Computed values

- ZrO2 glass, Ir_Zr, mean of the individual site values: r2SCAN (remark: the same calculation in HSE06 failed its lab check; a learned potential made the glass) transition level ε(0/+1) measured from the VBM 1.25 eV, transition level ε(-1/0) measured from the VBM 1.79 eV, transition level ε(-2/-1) measured from the VBM 2.74 eV, transition level ε(-3/-2) measured from the VBM 2.68 eV, transition level ε(-1/+1) measured from the VBM 1.52 eV, transition level ε(-3/-1) measured from the VBM 2.71 eV